Simulation summary

orthorhombic Br2 Cd1 Te1 Zn1 in Imm2, #44
functional: DFT (r2SCAN)
formation energy: -0.80 eV/atom